CaOs4P12 (Im-3, filled skutterudite) was studied experimentally, and its Sommerfeld coefficient equals 21.1 mJ/(mol K²).

As measured, YbAlB4 (α, approximate, low-temperature value) is found to have a Sommerfeld coefficient of 130.2 mJ/(mol K²).

Tl (hexagonal) was studied experimentally, and its Sommerfeld coefficient equals 1.5 mJ/(mol K²).

As measured, TiBe2 (zero field, at 0 K) is found to have a Sommerfeld coefficient of 56.31 mJ/(mol K²).